Compound, Symmetry, Theory, Result
Cu2InZr, Fm-3m, PBEsol, ω_log 13.1 meV; λ⟨ω²⟩ 72 meV²
AgBaBiIn2, I4mm, PBEsol, ω_log 6.0 meV; clean-limit London penetration depth 79 nm; coherence length ξ of the defect-free superconductor 532 nm; λ⟨ω²⟩ 39 meV²
AgTe2, Pa-3, PBEsol, ω_log 6.9 meV; clean-limit London penetration depth 81 nm; coherence length ξ of the defect-free superconductor 71 nm; relative spread of the superconducting gap Δ_k across the Fermi surface 36 %; λ⟨ω²⟩ 75 meV²